Task: estimate the r²SCAN result for RhPtCuIn (F-43m, No. 216).
Answer: mean Bader effective charge QB of Rh -0.37 e, mean Bader effective charge QB of Pt -0.79 e, mean Bader effective charge QB of Cu 0.28 e and mean Bader effective charge QB of In 0.88 e

Task: estimate the r²SCAN result for Na2Sc2TiSe6 (C2/m, No. 12).
Answer: mean Bader effective charge QB of Na 0.86 e, mean Bader effective charge QB of Sc 1.80 e, mean Bader effective charge QB of Ti 1.79 e and mean Bader effective charge QB of Se -1.19 e

Q: What does r2SCAN+U+rVV10 give for TlCoVCl6 (C2, No. 5)?
A: The mean Bader effective charge QB of Tl is 0.80 e, the mean Bader effective charge QB of Co is 1.28 e, the mean Bader effective charge QB of V is 1.78 e and the mean Bader effective charge QB of Cl is -0.64 e.

Q: What does r²SCAN give for Y4ZnGa3 (Imm2, No. 44)?
A: The mean Bader effective charge QB of Y is 1.56 e, the mean Bader effective charge QB of Zn is -1.43 e and the mean Bader effective charge QB of Ga is -1.60 e.

Task: estimate the r²SCAN result for Y3CBi (P4/mbm).
Answer: mean Bader effective charge QB of Y 1.51 e, mean Bader effective charge QB of C -2.42 e and mean Bader effective charge QB of Bi -2.10 e

Task: estimate the r2SCAN+rVV10 result for C10H16Cu3N10Zn (P-1, No. 2).
Answer: mean Bader effective charge QB of Cu 0.80 e, mean Bader effective charge QB of Zn 1.36 e, mean Bader effective charge QB of C 0.59 e, mean Bader effective charge QB of N -1.35 e and mean Bader effective charge QB of H 0.24 e

Q: What does r²SCAN give for BaSc2Ge3O10 (P21/m, No. 11)?
A: The mean Bader effective charge QB of Ba is 1.66 e, the mean Bader effective charge QB of Sc is 2.16 e, the mean Bader effective charge QB of Ge is 2.47 e and the mean Bader effective charge QB of O is -1.34 e.

Q: What does r²SCAN give for RhIrCu (P4/nmm)?
A: The mean Bader effective charge QB of Rh is -0.07 e, the mean Bader effective charge QB of Ir is -0.02 e and the mean Bader effective charge QB of Cu is 0.09 e.

Q: What does r²SCAN give for Y2AlSnC (P4/mmm, No. 123)?
A: The mean Bader effective charge QB of Y is 1.63 e, the mean Bader effective charge QB of Al is 1.36 e, the mean Bader effective charge QB of Sn is -1.81 e and the mean Bader effective charge QB of C is -2.82 e.

Q: What does r²SCAN give for lead chlorophosphate (P63/m, No. 176)?
A: The mean Bader effective charge QB of Pb is 1.51 e, the mean Bader effective charge QB of P is 3.84 e, the mean Bader effective charge QB of O is -1.53 e and the mean Bader effective charge QB of Cl is -0.73 e.

Task: estimate the r2SCAN+U result for CuTi3Sn2(PO4)6 (P1).
Answer: mean Bader effective charge QB of Cu 1.38 e, mean Bader effective charge QB of Ti 2.50 e, mean Bader effective charge QB of Sn 1.54 e, mean Bader effective charge QB of P 3.90 e and mean Bader effective charge QB of O -1.47 e

Q: What does r2SCAN+rVV10 give for (HCl)(HI) (Cm, No. 8)?
A: The mean Bader effective charge QB of H is 0.16 e, the mean Bader effective charge QB of I is 0.05 e and the mean Bader effective charge QB of Cl is -0.37 e.